Computed values

formula; system; theory; slab thickness d between the centres of the outermost atoms [angstrom]; min. internuclear distance [angstrom]
beta-SrHN; (010) facet, 5.8 Å thick; DFT (PBEsol); 5.057; 1.041